DFT results

Q: What does r2SCAN+rVV10 give for ScZrTe3 (space group C2/m)?
A: The CIELAB lightness L* is 69, the redness (a*) is -2, the CIE 1976 b* coordinate is 2 and the CIELAB chroma C* is 3.

Task: estimate the DFT-LDA result for SiGe7 (space group P-4m2) (-2% uniaxial strain along [110]).
Answer: lowest zone-center optical phonon frequency (negative if imaginary) 67.23 1/cm

Q: What does r2SCAN+U give for U₃F₁₂·H₂O (space group Cm)?
A: The mean Bader charge on uranium atoms is 2.96 e, the mean Bader charge on oxygen atoms is -1.23 e, the mean Bader charge on hydrogen atoms is 0.64 e and the mean Bader charge on fluorine atoms is -0.75 e.

Q: What does HSE give for the Co1 Ge1 Pt1(11-20) surface (space group P3m1) (8.1 Å thick film)?
A: The magnetic moment per atom is 0.62 μ_B/atom.